compound & symmetry & system & method & result \\
\hline
tetragonal Ba$_{2}$Mg$_{4}$Sn$_{3}$Ge & P$\bar{4}$m2 & Sn$_{i}^{0}$ defect, 30-site supercell & HSE06 & near-Fermi-level density of states (DOS, window half-width ≈ 0.4 eV) 0.193 states/eV per atom \\
α-FeP4 & P21/c & - & OFR2 & cell parameter a 4.611 Å; lattice constant b 13.634 Å; lattice constant c 6.983 Å; unit-cell angle β 101.54 ° \\
Hf on H-terminated diamond(111) & - & - & r2SCAN & interfacial energy 0.87 J m-2 \\
orthorhombic Zr$_{3}$CoCu$_{2}$ & Cmmm & - & r2SCAN & ⟨q$_{Bader}$⟩(Zr) 1.30 e; ⟨q$_{Bader}$⟩(Co) -1.42 e; ⟨q$_{Bader}$⟩(Cu) -1.24 e \\